Calculations on a monoclinic CaFeGe2O6(001) slab in C2/c (5.2 Å thick film) with DFT-r2SCAN yield a surface ionization energy of 5.2 eV.

With HSE12s+SOC, we obtain for the (100) surface of Cs2ZnSnTe4 in I-42m (9.0 Å film) a surface ionization energy of 5.5 eV.

Calculations on a rhombohedral O12Si3Te2(0001) slab in R-3 with DFT-r2SCAN yield a surface ionization energy of 7.4 eV.

Calculations on a monoclinic arsenic telluride(010) slab in P2_1/c with r²SCAN+rVV10 yield a surface ionization energy of 4.9 eV.

Calculations on an orthorhombic S4SnSr2(100) slab in Ama2 (terminated by a half layer of Sr, with S beneath, from the bulk band edges) with DFT-HSE06 yield a surface ionization energy of 5.6 eV.

Calculations on a (01-12) slab of rhombohedral barium manganate(V) in R-3m (O-terminated, with Ba beneath, from the bulk band edges) with DFT-HSE06 yield a surface ionization energy of 5.7 eV.

Calculations on the (10-12) surface of KScMo2O8 in P-3m1 (ending in half a plane of O over half a plane of O and MoO2, from the bulk band edges) with DFT-r2SCAN yield a surface ionization energy of 8.1 eV.

With r²SCAN+rVV10, we obtain for a monoclinic Ag2In2S3Se(001) slab in C2 (Ag-terminated, with Se beneath, from the bulk band edges) a surface ionization energy of 5.7 eV.

Calculations on a cubic Cl6PdTl2(110) slab in Fm-3m (13.7 Å thick film) with DFT-HSE06 yield a surface ionization energy of 8.0 eV.

Calculations on a cubic As4In6MgSe4(110) slab in F-43m with r²SCAN+rVV10 yield a surface ionization energy of 4.8 eV.

Calculations on a triclinic C12H8Cl2CoN4S2(110) slab in P-1 (terminated by a half layer of H, with H beneath, from the bulk band edges) with r²SCAN+rVV10 yield a surface ionization energy of 4.8 eV.

With DFT-r2SCAN, we obtain for the (110) surface of Bi2Pt2O7 in Fd-3m (ending in BiPtO3 over 2 O, from the bulk band edges) a surface ionization energy of 5.2 eV.

With DFT-PBEsol, we obtain for a monoclinic CsIn2O2Rb(010) slab in Cm (5.3 Å thick film) (remark: doubtful: the cells may differ in a second way, such as a distortion that only some of them made, so their differences needn't come from the stated change) a surface ionization energy of 2.9 eV.

With r²SCAN+rVV10, we obtain for the (010) surface of InSi2P in Pca21 a surface ionization energy of 4.9 eV.

With DFT-HSE06, we obtain for an orthorhombic As2GaLiNa2(110) slab in Cmce (Na-terminated, with As and Li beneath, from the bulk band edges) a surface ionization energy of 4.3 eV.

Calculations on the (11-20) surface of MgPbSSe in P-6m2 (5.9 Å film) with DFT-r2SCAN yield a surface ionization energy of 5.1 eV.